Computed values

compound	symmetry	method	result
NbSe4Zr	P2/m	r2SCAN+rVV10	principal EFG component V_zz at the Zr site -4.73 ×10²¹ V/m²; asymmetry parameter η of the Zr EFG tensor 0.34; magnitude of C_Q(Zr) 20.1 MHz; highest nuclear quadrupole resonance frequency of zirconium 5.91 MHz; principal EFG component V_zz at the Nb site -6.08 ×10²¹ V/m²; asymmetry parameter η of the Nb EFG tensor 0.35
SnI3Cl	P21	r2SCAN+rVV10	principal EFG component V_zz at the Sn site 2.78 ×10²¹ V/m²; asymmetry parameter η of the Sn EFG tensor 0.72; principal EFG component V_zz at the Cl site 22.3 ×10²¹ V/m²; asymmetry parameter η of the Cl EFG tensor 0.05; magnitude of C_Q(Cl) 44.1 MHz; highest nuclear quadrupole resonance frequency of chlorine 22.0 MHz
Na3Pu2ZrS6	C2/m	r2SCAN	principal EFG component V_zz at the Zr site -1.20 ×10²¹ V/m²; asymmetry parameter η of the Zr EFG tensor 0.88; magnitude of C_Q(Zr) 5.09 MHz; highest nuclear quadrupole resonance frequency of zirconium 1.37 MHz
Al20Ti2Y	Fd-3m	r2SCAN	principal EFG component V_zz at the Y site 0.00 ×10²¹ V/m²; principal EFG component V_zz at the Ti site -3.14 ×10²¹ V/m²; asymmetry parameter η of the Ti EFG tensor 0.00; magnitude of C_Q(Ti) 18.7 MHz; highest nuclear quadrupole resonance frequency of titanium 4.02 MHz
C2GaMn4Si	P-6m2	r2SCAN	principal EFG component V_zz at the Ga site -9.53 ×10²¹ V/m²; asymmetry parameter η of the Ga EFG tensor 0.00; magnitude of C_Q(Ga) 39.4 MHz; highest nuclear quadrupole resonance frequency of gallium 19.7 MHz; principal EFG component V_zz at the Si site -6.25 ×10²¹ V/m²; asymmetry parameter η of the Si EFG tensor 0.00
CoLaNaO6W	P21	r2SCAN+U	principal EFG component V_zz at the Na site -0.59 ×10²¹ V/m²; asymmetry parameter η of the Na EFG tensor 0.36; magnitude of C_Q(Na) 1.49 MHz; highest nuclear quadrupole resonance frequency of sodium 0.759 MHz; principal EFG component V_zz at the La site -10.8 ×10²¹ V/m²; asymmetry parameter η of the La EFG tensor 0.09
CCo2PSc	Cmcm	r2SCAN	principal EFG component V_zz at the Sc site 3.05 ×10²¹ V/m²; asymmetry parameter η of the Sc EFG tensor 0.13; magnitude of C_Q(Sc) 16.2 MHz; highest nuclear quadrupole resonance frequency of scandium 3.47 MHz; principal EFG component V_zz at the Co site -2.19 ×10²¹ V/m²; asymmetry parameter η of the Co EFG tensor 0.95
π-phase Cr3NNi2	-	r2SCAN	principal EFG component V_zz at the Cr site -4.27 ×10²¹ V/m²; asymmetry parameter η of the Cr EFG tensor 0.49; magnitude of C_Q(Cr) 15.5 MHz; highest nuclear quadrupole resonance frequency of chromium 8.05 MHz; principal EFG component V_zz at the Ni site 1.85 ×10²¹ V/m²; asymmetry parameter η of the Ni EFG tensor 0.30
YNi2Ga2	I4/mmm	r2SCAN	principal EFG component V_zz at the Y site 7.17 ×10²¹ V/m²; asymmetry parameter η of the Y EFG tensor 0.00; principal EFG component V_zz at the Ni site 0.08 ×10²¹ V/m²; asymmetry parameter η of the Ni EFG tensor 0.00; magnitude of C_Q(Ni) 0.317 MHz; highest nuclear quadrupole resonance frequency of nickel 0.159 MHz
V2Pd3Au2	P-1	r2SCAN	principal EFG component V_zz at the V site 1.99 ×10²¹ V/m²; asymmetry parameter η of the V EFG tensor 0.79; magnitude of C_Q(V) 2.50 MHz; highest nuclear quadrupole resonance frequency of vanadium 0.500 MHz
EuFr2I6Na	Fm-3m	r2SCAN+rVV10	principal EFG component V_zz at the Fr site -0.62 ×10²¹ V/m²; asymmetry parameter η of the Fr EFG tensor 0.00; principal EFG component V_zz at the Na site 0.02 ×10²¹ V/m²; principal EFG component V_zz at the I site 11.3 ×10²¹ V/m²; asymmetry parameter η of the I EFG tensor 0.20; magnitude of C_Q(I) 188 MHz
GaN2SSc4	P-6m2	r2SCAN	principal EFG component V_zz at the Ga site -18.0 ×10²¹ V/m²; asymmetry parameter η of the Ga EFG tensor 0.00; magnitude of C_Q(Ga) 74.4 MHz; highest nuclear quadrupole resonance frequency of gallium 37.2 MHz; principal EFG component V_zz at the N site 0.16 ×10²¹ V/m²; asymmetry parameter η of the N EFG tensor 0.00
AuNiV2	P4/mmm	r2SCAN	principal EFG component V_zz at the V site 1.03 ×10²¹ V/m²; asymmetry parameter η of the V EFG tensor 0.93; magnitude of C_Q(V) 1.29 MHz; highest nuclear quadrupole resonance frequency of vanadium 0.250 MHz; principal EFG component V_zz at the Ni site -1.03 ×10²¹ V/m²; asymmetry parameter η of the Ni EFG tensor 0.00
CH6N2OS	P21/c	r2SCAN+rVV10	principal EFG component V_zz at the S site 22.0 ×10²¹ V/m²; asymmetry parameter η of the S EFG tensor 0.39; magnitude of C_Q(S) 36.9 MHz; highest nuclear quadrupole resonance frequency of sulfur 18.9 MHz
AlCr2O8Tl	C2/m	r2SCAN	principal EFG component V_zz at the Tl site -9.34 ×10²¹ V/m²; asymmetry parameter η of the Tl EFG tensor 0.07; principal EFG component V_zz at the Al site 0.22 ×10²¹ V/m²; asymmetry parameter η of the Al EFG tensor 0.48; magnitude of C_Q(Al) 0.778 MHz; highest nuclear quadrupole resonance frequency of aluminum 0.224 MHz
MoRu3Ga2	P4/mmm	r2SCAN	principal EFG component V_zz at the Mo site 6.41 ×10²¹ V/m²; asymmetry parameter η of the Mo EFG tensor 0.00; magnitude of C_Q(Mo) 3.41 MHz; highest nuclear quadrupole resonance frequency of molybdenum 1.02 MHz; principal EFG component V_zz at the Ga site -0.87 ×10²¹ V/m²; asymmetry parameter η of the Ga EFG tensor 0.00
Ba6NSb2	Cmce	r2SCAN+rVV10	principal EFG component V_zz at the Sb site 6.17 ×10²¹ V/m²; asymmetry parameter η of the Sb EFG tensor 0.63; magnitude of C_Q(Sb) 81.0 MHz; highest nuclear quadrupole resonance frequency of antimony 22.8 MHz; principal EFG component V_zz at the N site 1.77 ×10²¹ V/m²; asymmetry parameter η of the N EFG tensor 0.99
La2Pd3PtSn4	P-4m2	r2SCAN	principal EFG component V_zz at the La site 2.27 ×10²¹ V/m²; asymmetry parameter η of the La EFG tensor 0.46; magnitude of C_Q(La) 11.3 MHz; highest nuclear quadrupole resonance frequency of lanthanum 2.37 MHz
Sr2TlSi2	Cmmm	r2SCAN	principal EFG component V_zz at the Si site -1.77 ×10²¹ V/m²; asymmetry parameter η of the Si EFG tensor 0.18
Ca8Ge2Sn	C2/m	r2SCAN	principal EFG component V_zz at the Sn site -11.9 ×10²¹ V/m²; asymmetry parameter η of the Sn EFG tensor 0.99; principal EFG component V_zz at the Ge site -1.05 ×10²¹ V/m²; asymmetry parameter η of the Ge EFG tensor 0.77; magnitude of C_Q(Ge) 4.99 MHz; highest nuclear quadrupole resonance frequency of germanium 0.789 MHz
K2PbTe4Zr	P2/m	r2SCAN+rVV10	principal EFG component V_zz at the Pb site 4.93 ×10²¹ V/m²; asymmetry parameter η of the Pb EFG tensor 0.13; principal EFG component V_zz at the Zr site -5.86 ×10²¹ V/m²; asymmetry parameter η of the Zr EFG tensor 0.04; magnitude of C_Q(Zr) 24.9 MHz; highest nuclear quadrupole resonance frequency of zirconium 7.48 MHz
CPdTi3	Imma	r2SCAN	principal EFG component V_zz at the Pd site -5.16 ×10²¹ V/m²; asymmetry parameter η of the Pd EFG tensor 0.77; magnitude of C_Q(Pd) 82.4 MHz; highest nuclear quadrupole resonance frequency of palladium 22.6 MHz; principal EFG component V_zz at the C site -0.15 ×10²¹ V/m²; asymmetry parameter η of the C EFG tensor 0.43
Au4CuInMg2	R-3m	r2SCAN	principal EFG component V_zz at the Mg site 0.29 ×10²¹ V/m²; asymmetry parameter η of the Mg EFG tensor 0.00; magnitude of C_Q(Mg) 1.41 MHz; highest nuclear quadrupole resonance frequency of magnesium 0.422 MHz; principal EFG component V_zz at the Cu site -0.55 ×10²¹ V/m²; asymmetry parameter η of the Cu EFG tensor 0.00
La2YMgTe5	Cmc21	r2SCAN+rVV10	principal EFG component V_zz at the Y site -1.08 ×10²¹ V/m²; asymmetry parameter η of the Y EFG tensor 0.28; principal EFG component V_zz at the Mg site 1.85 ×10²¹ V/m²; asymmetry parameter η of the Mg EFG tensor 0.32; magnitude of C_Q(Mg) 8.89 MHz; highest nuclear quadrupole resonance frequency of magnesium 2.62 MHz